PET-MAD-S 1.6+D3(BJ) (machine-learned potential) predicts that HfZr4SSe9 (space group Cm) has a unit-cell volume (30 atoms) of 751.7 Å³.